Computed values

## Bi4Te3 (R-3m)
r²SCAN+rVV10, with independent particles results
film extinction coefficient at 193 nm: 1.10
film refractive index at 193 nm: 1.24